| Compound | Symmetry | Case | Theory | Intragranular κ$_{lat}$ along the a axis (grain size 100 nm) [W/mK] | b-axis lattice thermal conductivity of a single 100 nm grain [W/mK] | c-axis lattice thermal conductivity of a single 100 nm grain [W/mK] |
|---|---|---|---|---|---|---|
| CuInW2O8 | C2/c | at 600 K | r2SCAN | 1.6 | 1.2 | 2.4 |